r2SCAN gives Mg2Pt3Sn2 [R3m] (remark: elastically unstable) a density of 11.2 g/cm³.
r2SCAN predicts that monoclinic KCuHfS$_{3}$ [P2$_{1}$/m, No. 11] has a density of 4.70 g/cm³, an energy above competing phases of -69 meV/atom and a cohesive energy of 4.80 eV/atom.
r2SCAN gives monoclinic CuIrO$_{3}$ [P2$_{1}$, No. 4] a density of 9.75 g/cm³, an energy above competing phases of 41 meV/atom, a cohesive energy of 4.74 eV/atom and a states at Fermi level of 0.30 per eV per atom.
a learned potential gives Al$_{2}$O$_{3}$/Y$_{2}$O$_{3}$-doped SiO$_{2}$ glass (16.4 mol% Al$_{2}$O$_{3}$ and 4.8 mol% Y$_{2}$O$_{3}$) a density of 2.542 g/cm³, a number density of 69.906 atoms/nm³ and a mean coordination of the cations of 4.231.
r2SCAN predicts that Ti3NbB4 [R-3m] has a density of 4.927 g/cm³, a mean distance to the nearest neighbour of 2.271 Å, a lattice constant a of 3.221 Å, a lattice constant c of 31.49 Å and a mean distance from the Nb site to its 6 nearest neighbours of 2.292 Å.
r2SCAN+U gives monoclinic Sr$_{2}$CrSnO$_{6}$ [C2/m, No. 12] a density of 6.00 g/cm³.
r2SCAN+rVV10 predicts that Si$_{0.87}$Ca$_{0.13}$O$_{x}$N$_{y}$ glass (N/(N+O) = 0.62) (remark: a learned potential made the glass) has a density of 2.894 g/cm³, a Young's modulus of 162.708 GPa, a mean coordination of the cations of 4.329, a mean bond length of 1.867 Å and a formation energy of -1.798 eV/atom.
r2SCAN predicts that rhombohedral TaWN$_{3}$ [R3m, No. 160] has a density of 11.25 g/cm³, a cohesive energy of 6.51 eV/atom and a states at Fermi level of 0.299 per eV per atom.
r2SCAN+rVV10 gives Bi2CoTe5 [P-3m1] a density of 7.79 g/cm³, an energy above competing phases of 108 meV/atom, a cohesive energy of 2.96 eV/atom and a states at Fermi level of 0.22 per eV per atom.
When V2O5 (Pmmn) is measured, the cohesive energy is 5.56 eV per atom. When V2O5 (rhombic, Pmmn) is measured, the density is 3.357 g/cm³ (291 K). r2SCAN gives monoclinic V$_{2}$O$_{5}$ [C2/m, No. 12] a density of 3.30 g/cm³, an energy above competing phases of 48 meV/atom and a cohesive energy of 5.77 eV/atom.
r2SCAN+rVV10 predicts that hexagonal Rb$_{2}$Cu$_{2}$SeS [P$\bar{6}$m2, No. 187] has a density of 4.68 g/cm³, an energy above competing phases of 39 meV/atom and a cohesive energy of 3.40 eV/atom.
r2SCAN gives orthorhombic RbCa$_{5}$Ta$_{2}$Nb$_{4}$O$_{19}$ [Pmc2$_{1}$, No. 26] a density of 5.35 g/cm³, an energy above competing phases of 33 meV/atom, a cohesive energy of 6.55 eV/atom and a states at Fermi level of 0.16 per eV per atom.